Calculated properties

Q: What does r2SCAN+rVV10 give for Bi4O4Se3 (No. 123)?
A: The conventional cell volume is 213.8 Å³ and the number of atoms in the cell is 11.